crystal, space group, method, elastic constant C15 [GPa]
Ba2Co9O14, R-3, r2SCAN+U, 0.4